| crystal | symmetry | functional | band centre from the Fermi level (filled shells, S 3p) [eV] |
|---|---|---|---|
| Cu₂AlSe₂S | Cc | DFT (r2SCAN) | -4.25 |